Calculated properties

According to r2SCAN, BaPt2Al [Pmmn] has an elastic modulus c44 of 18.2 GPa, an elastic modulus c55 of 13.4 GPa and an elastic modulus c66 of 33.7 GPa.
At the r2SCAN level, the (101) facet of SmPt2Si2 [P4/nmm] (terminated by a half-occupied layer of Sm over PtSi) shows a surface energy of 1.51 J m-2.
At the r2SCAN+rVV10 with HSE06 band edges level, a vacant Hg site in HgCdTe2 [Pmn21] (defect formation energy minimized over growth conditions) shows a midgap formation energy of 1.08 eV.
At the r2SCAN + spin-orbit coupling level, C12H22CdN4O14 [P-1] shows a valence-band spin splitting of 0.00 meV, a valence-band spin-splitting strength αv of 0.00 eV Å, a SOC-induced conduction-band spin splitting of 0.00 meV and a spin-splitting coefficient αCB of 0.00 eV Å.
At the r2SCAN level, Fe3Zn10 [Fmm2] shows a formation energy from the elements of -0.02 eV/atom.
At the r2SCAN+rVV10 level, Ba2TiTe4 [P21/m] shows a shear modulus of 10.8 GPa, a modulus of elasticity of 28.5 GPa, a Poisson's ratio (μ) of 0.32, a calculated density of 5.25 g/cm³, an inverse volume compressibility of 24.4 GPa and a universal anisotropy of 3.0.
At the r2SCAN+U level, Sr2ZrVO6 [Pnma] shows a zirconium 4d occupation number per atom of 1.9, an occupied Zr 4d band center relative to the valence band maximum of -4.38 eV, a vanadium 3d occupation number per atom of 2.9, an occupied V 3d band center relative to the valence band maximum of -3.67 eV, an oxygen 2p occupation number per atom of 5.1 and an occupied O 2p band center relative to the valence band maximum of -3.38 eV.
At the PBEsol level, FeRhAl2 [P4/mmm] shows a shear modulus of 117 GPa and a modulus of elasticity of 295 GPa.
According to r2SCAN+rVV10, Y6SiTe5 [C2/m] has a wavelength of the reflectance dip of 700 nm and a reflectivity at the dip of 18 %.
At the r2SCAN level, Gd3Si2O6Cl5 [C2/m] shows a maximum sphere-projected spin moment of 6.89 Bohr magnetons, an average spin splitting in the highest 1 eV of occupied states of 0.011 eV, a splitting between spin-up and spin-down bands averaged over the bottom 1 eV of empty states of 0.002 eV and an energy change from the most favourable altermagnetic order to the most favourable competing order of 0.0 meV per magnetic atom.
Experimentally, NbN (NaCl type, Fm-3m) has a cohesive energy of 7.405 eV per atom. Experimentally, NbN (cubic, Fm-3m) has a density of 8.47 g/cm³ (298 K). At the r2SCAN level, NbN [I41md] shows an E_hull of 40 meV atom⁻¹, an atomization energy per atom of 6.91 eV/atom and a calculated density of 8.17 g/cm³.
At the r2SCAN level, Ba3Y2MoO9 [Immm] shows a density of states effective mass for electrons of 3.1 m_0, an effective density of states in the conduction band at room temperature of 1.3e+20 cm^-3, an energy separation between the two lowest conduction bands of 0.05 eV, a hole effective mass of 0.82 m_0, a density-of-states mass md* for holes of 5.4 m_0 and a valence band effective density of states Nv at room temperature of 3.1e+20 cm^-3.
At the PBEsol level, SrMg3La2 [P4/mmm] shows a theoretical energy band gap of 0.00 eV.
According to PET-OMat-S (machine-learned potential), Mg4TeSe3 [Pm-3m] (+2% biaxial strain in (111), no Poisson relaxation) has a frequency of the lowest Γ-point optical mode (negative values denote imaginary frequencies) of 48.11 1/cm.
At the r2SCAN level, Ta4AlB10 [P6/mmm] shows a shear modulus of 174 GPa, a modulus of elasticity of 431 GPa, a Poisson's ratio (μ) of 0.24, a calculated density of 10.5 g/cm³, an inverse volume compressibility of 273 GPa and a universal anisotropy of 0.65.
According to r2SCAN+U, BaZnMnF7 [P21/c] has a fluorine 2p occupation number per atom of 5.7 and an occupied F 2p band center relative to the valence band maximum of -3.56 eV.
At the N12 level, Ta2TiSiC4 [P3m1] (-1% biaxial strain parallel to (10-10)) shows an atomic volume of 12.3 A^3/atom.
According to LDA, SrCdO2 [Pnma] has an atomic volume of 14.5 A^3/atom.
According to PBEsol, Ti4CuZn [P4/mmm] has an atomic volume of 15.3 A^3/atom.
According to Boltzmann equation in PET-OMat, on a structure that the potential relaxed and DFT didn't, KMn2FeO6 [C2/m] (temperature: 300) (remark: without scattering by spins) has an average κL at room temperature (MLIP, BTE) of 19.95 W m-1 K-1, a lattice contribution to the thermal conductivity at room temperature, maximum over all directions (Boltzmann transport, machine-learnt potential) of 30.80 W m-1 K-1, a MLIP-BTE phonon thermal conductivity at room temperature, minimised over all directions of 1.70 W m-1 K-1, a κL,max/κL,min at room temperature (MLIP, BTE) of 18.15, an orientation-averaged phonon thermal conductivity at room temperature excluding phonon-isotope scattering (BTE with MLIP force constants) of 20.08 W m-1 K-1 and a κL along a at room temperature (MLIP, BTE) of 30.79 W m-1 K-1.
At the r2SCAN level, Y5Ru4Rh [P4/mmm] shows a shear modulus of 49.8 GPa, a modulus of elasticity of 131 GPa, a Poisson's ratio (μ) of 0.32, a calculated density of 8.07 g/cm³, an inverse volume compressibility of 119 GPa and a universal anisotropy of 0.44.
According to r2SCAN, α-YPS has a position of the strongest infrared absorption band of 843 1/cm, an intensity of the strongest IR band of 539 km/mol, a total IR intensity of 8868 km/mol and a frequency of the highest polar LO mode of 1083 1/cm.
According to r2SCAN+D3(BJ), Rb2NbVO2I8 [P-1] has a mean interatomic distance between niobium and its 2 nearest neighbouring atoms of 1.921 Å.
According to r2SCAN, CaRh5Sb2 [Immm] has a ρλ figure of merit along the worst transport axis of 16.5 ×10⁻¹⁶ Ω m².